Y$_{2}$Se$_{2}$S (space group Cmcm, No. 63) was studied in DFT (r2SCAN), where its Raman shift Δν̃ of the most intense peak equals 180 cm⁻¹, its area % of the strongest Raman peak equals 33, its scattering efficiency per unit path length and solid angle of the strongest Raman peak equals 440 ×10⁻⁹ per cm per sr, its summed Raman efficiency ΣS_i (all peaks) equals 1300 ×10⁻⁹ per cm per sr and its Tr(ε$_{∞}$)/3 equals 7.33.
LuCu$_{2}$O$_{4}$ (space group C2/c, No. 15) was studied in DFT (r2SCAN), where its formation enthalpy equals -1.9 eV atom⁻¹.